First-principles data

formula  space group  case  method  result  lab value
Pd₂RaGe  Pmmn, #59  -  DFT (r2SCAN)  average volume per atom 25 Å³/atom  -
Na₂Sr₂Ti₄VSi₂O₂₀P  C2, #5  start: r²SCAN  G0W0 from r2SCAN  lowest direct E_g^QP (G0W0 from r2SCAN) 5.07 eV; r2SCAN-based G0W0 direct–fundamental gap difference 0.15 eV  -
Ag₄NbS₂  P321, #150  -  r2SCAN+rVV10  average volume per atom 17 Å³/atom  -
IrB2  C2/m  -  r2SCAN+rVV10  E_form 0.0 eV atom⁻¹  -
hexagonal WC  P6̄m2, #187  at 7.5 GPa  DFT (r2SCAN)  frequency of the lowest Γ-point optical mode (negative values denote imaginary frequencies) 593.3 cm⁻¹; phonon-induced electrical resistivity parallel to the basal plane at room temperature 11.66 μΩ·cm; phonon-limited resistivity along the c axis at room temperature 11.53 μΩ·cm; EPC constant λ 0.154; 300 K electron mean free path 26.76 nm  WC (P-6m2) at ambient pressure: resistivity 19.2 μΩ cm (printed as conductivity); WC (hexagonal, P-6m2) at ambient pressure: resistivity 20 μΩ cm (293 K)
GaFeU  P6̄2m, #189  -  DFT (r2SCAN)  average volume per atom 17 Å³/atom  -
Ag₃Ta  Pm3̄m, #221  -  PET-OMAD-S (machine-learned potential)  frequency of the lowest Γ-point optical mode (negative values denote imaginary frequencies) 89.61 cm⁻¹  -
Fe  I4/mmm, #139  -  RPBE  density of states N(E) averaged over approximately E_F ± 0.4 eV 1.230 states/eV per atom; largest local spin magnetic moment μ_spin 1.597 Bohr magnetons  Fe (γ (fcc), Fm-3m): ordered moment 0.7 μB (for Fe, approximate, metastable γ-Fe at low temperature)
BeV4O5  Cm  -  DFT (r2SCAN)  mass density 5.13 g/cm3; energy of cohesion 5.90 eV atom⁻¹  -
YBF  Cmcm, #63  -  r2SCAN+rVV10  width of the transparency window above the lowest plasmon 0.47 eV; width of the hyperbolic energy window 1.82 eV; chroma in the L*a*b* color space 26; CIE L* 65; CIE a* 8; yellowness (b*) 25  -
NiYSi₂  Cmcm, #63  -  DFT-PBE  E_form -0.8 eV atom⁻¹  -
cubic perovskite MgCsH₃  -  -  DFT (r2SCAN)  mass density 3.50 g/cm3; energy of cohesion 2.16 eV atom⁻¹  -
BeICl  Cmmm, #65  -  r2SCAN+rVV10  rigidity modulus 7.4 GPa; elastic modulus (E) 18.8 GPa  -
Be₂Th₃Ge₂C  R3̄m, #166  -  DFT (r2SCAN)  bulk modulus K 120 GPa  -
MgZrF6  R-3  -  DFT (r2SCAN)  high-frequency dielectric constant ε_∞ (r2SCAN) 2.12  -
CoAg₂Se₂  Ibam, #72  double counting: fixed, kelvin: 600  PBEsol+DMFT at 600 K with a fixed double counting, paramagnetic  DMFT-calculated electronic gap of the paramagnet 0.0 eV; mass enhancement m*/m from DFT+DMFT 2.8; Sommerfeld coefficient γ per formula unit from DMFT 23.2 mJ/(mol K²); largest screened local moment along one axis from paramagnetic DMFT 1.4 Bohr magnetons; largest instantaneous local magnetic moment along one axis from DMFT 1.85 Bohr magnetons  -